formula & space group & method & wavenumber of the lowest-lying optical phonon at the Brillouin zone centre (negative if imaginary) [cm-1] \\
\hline
In$_2$HgTe$_2$ & P2$_1$/m, No. 11 & DFT (PBEsol) & 20.34 \\
CrIr$_3$ & Pm$\bar{3}$m, No. 221 & DFT (PBEsol) & 125.9 \\